Calculated properties

Task: estimate the r2SCAN meta-GGA result for W2CrMn3 (R-3m) (remark: doubtful).
Answer: near-Fermi-level density of states (DOS, window half-width ≈ 0.2 eV) 0.837 states/eV per atom, spin polarization near the Fermi level -26.90 %, arithmetic mean of the Voigt and Reuss shear moduli 135.7 GPa, Young's modulus E in the Hill approximation 327.7 GPa, elastic stiffness coefficient c11 366.5 GPa and elastic stiffness coefficient c12 71.41 GPa

Task: estimate the HSE06 hybrid DFT result for Ru2 Sc3 Si1 (P4/mmm, tetragonal) (in the Sc3Ru2Ga lattice).
Answer: near-Fermi-level density of states (DOS, window half-width ≈ 0.2 eV) 0.339 states/eV per atom

Q: What does WC give for WAs2 (C2/m) (+2.4% biaxial strain in the (010) plane)?
A: The near-Fermi-level density of states (DOS, window half-width ≈ 0.2 eV) is 0.436 states/eV per atom.

Task: estimate the LDA (VWN) result for Cr3 Hf2 Mn1 (R-3m, rhombohedral) (+1.2% [11-20] uniaxial strain).
Answer: near-Fermi-level density of states (DOS, window half-width ≈ 0.2 eV) 0.723 states/eV per atom

Q: What does r2SCAN meta-GGA give for the (110) facet of In1 Ru2 Ta1 (Fm-3m, cubic) (thickness t = 6.7 Å) (remark: doubtful)?
A: The near-Fermi-level density of states (DOS, window half-width ≈ 0.2 eV) is 0.798 states/eV per atom.

Task: estimate the r2SCAN meta-GGA result for Co8 Ga1 (I4/mmm, tetragonal).
Answer: near-Fermi-level density of states (DOS, window half-width ≈ 0.2 eV) 0.624 states/eV per atom, spin polarization near the Fermi level -60.21 % and maximum spin magnetic moment on a single atom 1.809 Bohr magnetons

Task: estimate the optB86b-vdW result for Rh1 W1 (Pmma, orthorhombic).
Answer: near-Fermi-level density of states (DOS, window half-width ≈ 0.2 eV) 0.744 states/eV per atom and average band velocity magnitude at EF 5.005 10⁵ m/s

Q: What does DFT (PBEsol) give for alpha-NiS (P63/mmc) (-0.75% biaxial strain in the (0001) plane)?
A: The near-Fermi-level density of states (DOS, window half-width ≈ 0.2 eV) is 0.620 states/eV per atom, the elastic strain energy is 1.191 meV per atom and the average in-plane stress (tensile positive) is -1.881 GPa.

Task: estimate the r2SCAN meta-GGA result for Ag2 Cu1 (I4/mmm, tetragonal).
Answer: near-Fermi-level density of states (DOS, window half-width ≈ 0.2 eV) 0.276 states/eV per atom, average band velocity magnitude at EF 10.95 10⁵ m/s, Drude plasma energy ħω_p averaged over directions 8.836 eV, Drude plasma frequency for light polarized in the basal plane 8.846 eV, ωp ∥ c 8.817 eV and direction-averaged resistivity scaling figure of merit (ρ0λ) 8.328 10⁻¹⁶ Ω m²

Q: What does WC give for Al5 Sn3 (P4/mmm, tetragonal)?
A: The near-Fermi-level density of states (DOS, window half-width ≈ 0.2 eV) is 0.436 states/eV per atom.

Q: What does DFT (PBEsol) give for F6 Rb1 Tc1 (Fm-3m, cubic) (+1% isotropic strain within the (110) plane) (remark: doubtful: the average over energy may be far from the value at the Fermi level itself, and can even change the other way)?
A: The near-Fermi-level density of states (DOS, window half-width ≈ 0.2 eV) is 2.071 states/eV per atom.

Task: estimate the rSCAN result for Nb1 Rh2 Zn1 (I4/mmm, tetragonal).
Answer: near-Fermi-level density of states (DOS, window half-width ≈ 0.2 eV) 0.366 states/eV per atom and average band velocity magnitude at EF 5.804 10⁵ m/s

Task: estimate the r2SCAN meta-GGA result for titanium dinitride (Pnnm, orthorhombic) (in the RuN2 lattice).
Answer: near-Fermi-level density of states (DOS, window half-width ≈ 0.2 eV) 0.108 states/eV per atom

Q: What does DFT (PBEsol) give for Ge3 Ti2 W1 (Amm2, orthorhombic)?
A: The near-Fermi-level density of states (DOS, window half-width ≈ 0.2 eV) is 0.508 states/eV per atom.

Q: What does v2-sregTM give for Ir3 Mn1 Pt1 (R3m, rhombohedral) (at p = 2.5 GPa)?
A: The near-Fermi-level density of states (DOS, window half-width ≈ 0.2 eV) is 1.071 states/eV per atom, the spin polarization near the Fermi level is -1.46 % and the maximum spin magnetic moment on a single atom is 1.620 Bohr magnetons.

Q: What does WC give for MgSc3Mn2 (P4/mmm) (on the lattice of MgSc3Ru2)?
A: The near-Fermi-level density of states (DOS, window half-width ≈ 0.2 eV) is 1.238 states/eV per atom, the spin polarization near the Fermi level is -60.08 % and the maximum spin magnetic moment on a single atom is 1.968 Bohr magnetons.

Task: estimate the DFT (PBEsol) result for N2 Nb1 V1 (Pmm2, orthorhombic) (+0.5% [010] uniaxial strain).
Answer: near-Fermi-level density of states (DOS, window half-width ≈ 0.2 eV) 0.136 states/eV per atom, elastic strain energy 0.375 meV per atom and stress along the uniaxial loading direction (positive for tension) 2.733 GPa

Task: estimate the vdW-DF3-opt1 result for Ag1 Ir3 Ni1 (Cm, monoclinic).
Answer: near-Fermi-level density of states (DOS, window half-width ≈ 0.2 eV) 1.243 states/eV per atom

Task: estimate the PBEsol+SOC result for Ge1 Sc2 Si1 (Amm2, orthorhombic).
Answer: near-Fermi-level density of states (DOS, window half-width ≈ 0.2 eV) 0.517 states/eV per atom and average band velocity magnitude at EF 4.339 10⁵ m/s

Q: What does DFT (PBEsol) give for Ag1 Al1 Pd1 Pt1 (I4/mmm, tetragonal)?
A: The near-Fermi-level density of states (DOS, window half-width ≈ 0.2 eV) is 0.261 states/eV per atom, the arithmetic mean of the Voigt and Reuss shear moduli is 62.88 GPa, the Young's modulus E in the Hill approximation is 168.3 GPa, the elastic stiffness coefficient c11 is 241.4 GPa, the elastic stiffness coefficient c12 is 139.0 GPa and the elastic stiffness coefficient c13 is 145.1 GPa.

Q: What does HISS give for the (10-10) surface of Zn2Al7 (P-31m) (16.9 Å film) (remark: doubtful)?
A: The near-Fermi-level density of states (DOS, window half-width ≈ 0.2 eV) is 0.323 states/eV per atom.

Q: What does SG4 give for C2 Nb3 P2 Sc1 (P3m1, trigonal) (-0.5% [1-100] uniaxial strain)?
A: The near-Fermi-level density of states (DOS, window half-width ≈ 0.2 eV) is 0.231 states/eV per atom.

Task: estimate the WC result for Au2Cu (Cmcm) (+2% biaxial strain in the (001) plane, other dimensions held).
Answer: near-Fermi-level density of states (DOS, window half-width ≈ 0.2 eV) 0.282 states/eV per atom

Task: estimate the r2SCAN meta-GGA result for LuCuNO (P4/mmm).
Answer: near-Fermi-level density of states (DOS, window half-width ≈ 0.2 eV) 0.472 states/eV per atom and average band velocity magnitude at EF 3.654 10⁵ m/s

Task: estimate the DFT (PBEsol) result for Ga1 Rh2 Ti1 (I4/mmm, tetragonal).
Answer: near-Fermi-level density of states (DOS, window half-width ≈ 0.2 eV) 0.301 states/eV per atom, average band velocity magnitude at EF 5.835 10⁵ m/s, arithmetic mean of the Voigt and Reuss shear moduli 96.82 GPa, Young's modulus E in the Hill approximation 253.4 GPa, elastic stiffness coefficient c11 313.6 GPa and elastic stiffness coefficient c12 172.6 GPa

Q: What does TM give for the (11-20) surface of La2SbSe (R-3m) (8.9 Å film)?
A: The near-Fermi-level density of states (DOS, window half-width ≈ 0.2 eV) is 0.551 states/eV per atom.

Q: What does r2SCAN+D3(BJ)+SOC give for BaAg2BSe4 (I-42m)?
A: The near-Fermi-level density of states (DOS, window half-width ≈ 0.2 eV) is 0.404 states/eV per atom.

Task: estimate the r2SCAN meta-GGA result for MgZr3 (Pm-3m).
Answer: near-Fermi-level density of states (DOS, window half-width ≈ 0.2 eV) 1.095 states/eV per atom, Drude plasma energy ħω_p averaged over directions 2.561 eV and direction-averaged resistivity scaling figure of merit (ρ0λ) 20.66 10⁻¹⁶ Ω m²

Task: estimate the r2SCAN meta-GGA result for Y4SeTe5 (C2/m).
Answer: near-Fermi-level density of states (DOS, window half-width ≈ 0.2 eV) 0.067 states/eV per atom

Task: estimate the DFT (PBEsol) result for HfRh4Zn2Al (P4/mmm).
Answer: near-Fermi-level density of states (DOS, window half-width ≈ 0.2 eV) 0.215 states/eV per atom, arithmetic mean of the Voigt and Reuss shear moduli 91.37 GPa, Young's modulus E in the Hill approximation 238.8 GPa, elastic stiffness coefficient c11 329.2 GPa, elastic stiffness coefficient c12 118.2 GPa and elastic stiffness coefficient c13 166.1 GPa

Q: What does r2SCAN+D3(BJ) give for Al3 Ru4 W1 (I4/mmm, tetragonal) (-2.25% [100] uniaxial strain)?
A: The near-Fermi-level density of states (DOS, window half-width ≈ 0.2 eV) is 0.283 states/eV per atom and the stress along the uniaxial loading direction (positive for tension) is -8.438 GPa.

Task: estimate the TPSS result for B4 Sr1 Ta1 (P6/mmm, hexagonal).
Answer: near-Fermi-level density of states (DOS, window half-width ≈ 0.2 eV) 0.266 states/eV per atom